Calculations on the (11-20) surface of Cd7Te6S (R3m) with DFT-r2SCAN yield a surface ionisation energy of 5.59 eV.

Calculations on La2AlGe3 (Pmm2) with DFT-r2SCAN yield a La 5d projected DOS at the Fermi level (states/eV per La atom) of 0.57, a La 4f projected DOS at the Fermi level (states/eV per La atom) of 0.17, an Al 3p projected DOS at the Fermi level (states/eV per Al atom) of 0.23, a Ge 4s projected DOS at the Fermi level (states/eV per Ge atom) of 0.12 and a Ge 4p projected DOS at the Fermi level (states/eV per Ge atom) of 0.33.

With DFT-r2SCAN, we obtain for La2MnAlS6 (P21/c) a calculated band gap E_g of 0.76 eV.

With DFT-r2SCAN, we obtain for CaPdIn4 (Cmcm) a shear elastic modulus of 28 GPa and a Young's modulus of 72 GPa.

Calculations on non-crystalline 53HfO2-25TiO2-22SiO2 (mol%) with r2SCAN with HSE06's shift (remark: a learned potential made the glass) yield a calculated band gap energy by the Tauc method of 4.299 eV and a RI at 633 nm of 2.043.

Calculations on TlCaTeI (R3m) with r2SCAN+rVV10 yield an electron band mass of 1.20 m_0.

Calculations on Zr6RuOs2 (I4/mmm) with revTPSS yield an average volume per atom of 18.8 Å³/atom.

With DFT-PBEsol, we obtain for CsPdI3 (C2/m) a bulk modulus B_0 of 9 GPa.

Calculations on a (010) slab of FeSbSe (P21/c) (12.1 Å thick) with HISS yield a calculated direct band gap of 1.392 eV.

With DFT-r2SCAN, we obtain for YbCo2Si2 (I4/mmm) a mean atoms-in-molecules (AIM) basin volume for Yb of 14.2 Å3, a mean atoms-in-molecules (AIM) basin volume for Co of 13.7 Å3 and a mean atoms-in-molecules (AIM) basin volume for Si of 14.8 Å3.

With DFT-r2SCAN, we obtain for La6IrGe2 (P-62m) a bare plasma frequency ω_pl of 2.40 eV, a root-mean-square Fermi velocity of 2.24 ×10⁵ m/s, a product of electrical resistivity ρ and carrier mean free path λ of 20.7 ×10⁻¹⁶ Ω m², a plasma frequency along the direction where it is lowest of 2.37 eV, a highest plasma frequency ω_p in any direction of 2.42 eV and an electrical resistivity times electron mean free path (ρ·λ) for transport along the best axis of 20.6 ×10⁻¹⁶ Ω m².

Calculations on AgRu (P4/mmm) with AM05 yield a net magnetization of 0.00 Bohr magnetons per atom.